First-principles data

tetragonal GaAl₂Sb₂As [#119] / PET-OMAD-S (machine-learned potential) / E_form: -0.20 eV atom⁻¹